Calculated properties

fluorite-type barium fluoride by AFQMC on cohesion (with the RPA's size correction) => cohesive energy from auxiliary-field quantum Monte Carlo 5.356 eV per atom, correlation share of E_coh 25 % [expt.: cohesive energy = 5.297 eV per atom]
MoAgAsS (P3m1) by AFQMC on cohesion (with the RPA's size correction) => cohesive energy from auxiliary-field quantum Monte Carlo 4.35 eV per atom, correlation share of E_coh 81 %